CrAl2 (#191) | HISS (remark: doubtful: the run may have ended in a false, metastable or unconverged electronic or spin state) | lowest zone-center optical phonon frequency (negative if imaginary) -151.2 cm-1
CuAgAl2C2O2Cl8 (P1), +1.5% uniaxial strain along [010], other dimensions held | r2SCAN+D3(BJ) | lowest zone-center optical phonon frequency (negative if imaginary) 28.02 cm-1
CoNi3 (#139) | EAM (force field) | lowest zone-center optical phonon frequency (negative if imaginary) 205.3 cm-1
BaYPt2 (#123) | DFT-HSE06 | lowest zone-center optical phonon frequency (negative if imaginary) 50.69 cm-1